Simulation summary

Within r2SCAN, thallium bismuth telluride in #160 is found to have a unit-cell volume (hexagonal axes, 12 atoms) of 434.4 Å³ and a volume per atom of 36.20 Å³. TaMo8 in #139 was studied in HSE06, where its unit cell volume equals 281.8 Å³ and its number of atoms in the cell equals 18. HfAg in #51 was studied in r2SCAN, where its conventional cell volume (4 atoms) equals 76.97 Å³. Within LDA, LaGa2 in #191 is found to have a unit cell volume of 67.67 Å³ and a number of formula units Z of 1. Within MACE-MPA-0 (machine-learned potential), NiCu3Al4 in #65 (remark: doubtful: it relaxed to a cell whose proportions differ from the given one's by over 8%) is found to have a conventional cell volume of 205.9 Å³, a number of formula units Z of 2 and a volume per atom of 12.87 Å³. Sc3MoN4 in P2/c was studied in HSE06, where its conventional cell volume equals 173.4 Å³ and its number of formula units Z equals 2. Within r2SCAN, GdNi2B2C in I4/mmm is found to have a cell volume (Z = 2) of 130.6 Å³. Pd7Sn4Pb4 in #6 was studied in PET-MAD-S 1.6 (machine-learned potential), where its unit-cell volume (15 atoms) equals 319.5 Å³ and its volume per atom equals 21.30 Å³.